First-principles data

Sc4W2Ga3C3 (space group C2/c) was studied in r2SCAN, where its nearest neighbours (W–C) equals 2.07 Å, its nearest neighbours (Sc–C) equals 2.27 Å and its nearest neighbours (Ga–Ga) equals 2.63 Å.
In2SnSb3 (space group Cc) was studied in r2SCAN+rVV10, where its nearest neighbours (In–Sb) equals 2.82 Å and its nearest neighbours (Sn–Sb) equals 2.86 Å.
Within r2SCAN+rVV10, La8Sb3As3 (space group C2) is found to have a nearest neighbours (La–As) of 3.01 Å and a nearest neighbours (La–Sb) of 3.19 Å.
Within r2SCAN+rVV10, Mn₂SrSb₂ (space group P3̄m1) is found to have a nearest neighbours (Mn–Sb) of 2.71 Å and a nearest neighbours (Sr–Sb) of 3.34 Å.
IrZnBaO₅ (space group C2/c) was studied in r2SCAN, where its nearest neighbours (Ir–O) equals 1.91 Å, its nearest neighbours (Zn–O) equals 1.92 Å and its nearest neighbours (Ba–O) equals 2.61 Å.
Co₃NiNa₄O₈ (space group R3̄m) was studied in r2SCAN+U, where its nearest neighbours (Co–O) equals 1.93 Å, its nearest neighbours (Ni–O) equals 1.98 Å and its nearest neighbours (Na–O) equals 2.28 Å.
Li3TcH7 (space group P1) was studied in r2SCAN, where its nearest neighbours (Tc–H) equals 1.68 Å and its nearest neighbours (Li–H) equals 1.87 Å.
Within r2SCAN, YMgAgAl (space group F-43m) is found to have a nearest neighbours (Mg–Ag) of 3.01 Å, a nearest neighbours (Y–Ag) of 3.01 Å and a nearest neighbours (Y–Al) of 3.01 Å.